Within PBEsol, Ta3WAs4 (P-1) is found to have a conventional cell volume of 272.6 Å³ and a number of atoms in the cell of 16.
ordered Mg0.5Zn0.5S0.5Se0.5 (#10) was studied in r2SCAN, where its unit-cell volume equals 146.2 Å³, its number of atoms in the cell equals 8 and its volume per atom equals 18.27 Å³.
Within PET-OMat-S (machine-learned potential), Fe4Rh (#87) is found to have a conventional cell volume of 123.9 Å³, a number of atoms in the cell of 10 and a volume per atom of 12.39 Å³.
LaYO4 (P1) was studied in PBEsol0, where its cell volume V (12 atoms) equals 164.7 Å³.